{"compound": "trigonal NiZn₂Al₆", "space_group": "#157", "system": "neutral zinc monovacancy, 27-atom host supercell", "method": "SG4", "electronic density of states near the Fermi level (within about 0.4 eV) [states/eV per atom]": 0.371}
{"compound": "tetragonal Ag₂CuTiS₄", "space_group": "#121", "method": "SG4", "electronic density of states near the Fermi level (within about 0.4 eV) [states/eV per atom]": 0.548}